Crystal & Space group & Functional & Remark & Total spin moment [μB per formula unit] \\
\hline
Hf$_2$FeP$_2$ & No. 164 & r2SCAN+rVV10 & - & 0.00 \\
MgAlSi & Pnma & r2SCAN & - & 0.00 \\
GdAu$_2$Si$_2$ & No. 129 & PBEsol & another spin order may be lower & 6.94 \\
MnZnTe$_2$ & No. 115 & MGGAC & - & 0.00 \\